DFT results

CaY2Au4Al in R-3m | DFT (r2SCAN) | mean imaginary part of the interband dielectric function from 800 to 2500 nm 48
orthorhombic LaRh(010) deposited on tetragonal Ni3P(110) | r²SCAN+rVV10 | work of separation 2.40 J m⁻² | closest atomic contact across the interface 2.39 Å | contact potential -2.05 eV
Ba3Bi2MnO9 in P-3m1, No. 164 | r²SCAN+U | Vzz(Bi) -3.02 ×10²¹ V/m² | quadrupole asymmetry parameter for bismuth 0.59 | size of the Bi NMR quadrupolar coupling CQ 30.8 MHz | highest-frequency Bi NQR line 4.98 MHz
Mg2Au9Zn3 in C222 | DFT (r2SCAN) | DOS at EF with SOC 0.29 per eV per atom